r2SCAN meta-GGA predicts that YInTeO6 (P-31c) has a compression modulus of 148 GPa.

r2SCAN+rVV10 gives CuMg2InSe4 (Cm) a compression modulus of 55 GPa.